DFT results

| crystal | space group | system | functional | remark | refractive index n | optical anisotropy Δn | observed |
|---|---|---|---|---|---|---|---|
| Sr3Ga3TaSi2O14 | P321 | on the r2SCAN+D4 structure | DFT-r2SCAN | of the electrons alone, at long wavelengths | 1.80 | 0.0595 | - |
| Nb$_{2}$Mn$_{4}$O$_{9}$ | P-3c1, no. 165 | - | PBE+D3 | D3 may have made this false; of the electrons alone, at long wavelengths | 2.76 | 0.190 | - |
| clinopyroxene magnesium metagermanate | C2/c, no. 15 | - | r2SCAN, of the electrons alone, at long wavelengths | - | 1.780 | 0.034 | MgGeO3 (phase not stated): refractive index 1.755 (at 589 nm, middle principal value) |
| langbeinite-type Tl$_{2}$Mg$_{2}$S$_{3}$O$_{12}$ | - | - | HSE06, of the electrons alone, at long wavelengths | - | 1.670 | 0.000 | - |
| boron carbide | Cm, no. 8 | - | DFT-HSE06 | of the electrons alone, at long wavelengths | 2.55 | 0.0347 | B4C (R-3m): refractive index 3.19 (at 18500 nm) |
| rock-salt BaS | Fm-3m | on the r2SCAN+rVV10 structure | r2SCAN+rVV10 with independent particles and G0W0's gap, at long wavelengths | - | 2.02 | 0.000 | refractive index 2.155 (B1, rock salt, at 589 nm) |
| Ba5Ta4O15 | P-3m1 | - | RPBE | of the electrons alone, at long wavelengths | 2.15 | 0.124 | - |
| V$_{4}$Sr$_{4}$O$_{11}$ | C2, no. 5 | - | HSE06, on the structure from r2SCAN, of the electrons alone, at long wavelengths | - | 2.114 | 0.034 | - |